Calculated properties

With r²SCAN, we obtain for SmLiSe2 [R-3m, rhombohedral] a cell volume (hexagonal axes, Z = 3) of 291.7 Å³.
With r2SCAN+U, we obtain for manganese(II) titanate [Cmcm, orthorhombic] a cell volume V of 306.0 Å³ and a number of atoms in the cell of 20.
With r²SCAN, we obtain for CoSrSb2S5 [P2_1/c, monoclinic] a unit cell volume (Z = 8) of 1777 Å³.
Calculations on Zn2Ag5Mg [I4/mmm, tetragonal] with r²SCAN yield a conventional cell volume of 264.9 Å³, a number of atoms in the cell of 16 and a volume per atom of 16.55 Å³.
With r²SCAN, we obtain for Al4RhRu3 [P4/mmm, tetragonal] a volume of the unit cell of 105.9 Å³ and a number of atoms in the cell of 8.
With r2SCAN+rVV10, we obtain for TmDy2Cs3Se6 [C2/m, monoclinic] a unit cell volume of 755.5 Å³ and a number of atoms in the cell of 24.
Calculations on ordered Mg2.75Cd2.25Ni [Cmmm, orthorhombic] with r²SCAN yield a unit cell volume (48 atoms) of 890.4 Å³.
Calculations on Pd5LaCaAs2 [P4/mmm, tetragonal] with r²SCAN yield a unit-cell volume of 166.4 Å³, a number of atoms in the cell of 9 and a volume per atom of 18.49 Å³.
Calculations on VZnNiO4 [Cmcm, orthorhombic] with PBE+U yield a unit cell volume (28 atoms) of 328.2 Å³.
Calculations on Sr8Pt2PdAu [P-1] with HSE yield a volume of the conventional unit cell (Z = 1) of 490.0 Å³.
With HSE, we obtain for Ni7CuAg2Ca2 [Pm, monoclinic] a cell volume (Z = 1) of 170.4 Å³.
With MACE-MPA-0 (machine-learned potential), we obtain for Zn2AgGaSe4 [Amm2] a unit cell volume of 406.5 Å³ and a number of formula units Z of 2.